First-principles data

| Compound | Space group | Method | Current-weighted MFP at room temperature [nm] | Current polarization (j$_{maj}$ − j$_{min}$)/(j$_{maj}$ + j$_{min}$) [%] |
|---|---|---|---|---|
| Fe$_{5}$B$_{2}$P | I4/mcm | PBEsol | 2.9 | 23 |
| Rh$_{2}$FeGa | Fm$\bar{3}$m | PBEsol | 45 | 97 |
| Fe15Ir | Pm-3m | PBEsol | 8.0 | -15 |
| B2 FeCo | Pm-3m | PBEsol | 60 | 94 |